Computed values

## InSe on ZrNCl
r2SCAN+rVV10 with HSE06 band edges results
remark: this method failed a lab check: barrier for holes
valence band lineup (ZrNCl measured from InSe): -0.951 eV